DFT results

Formula  Space group  Case  Method  Cleavage energy Ecl [J m-2]
orthorhombic TaPtSe₅  Cmcm  sheet, thickness of 2 layers  r²SCAN+D3(BJ)  0.40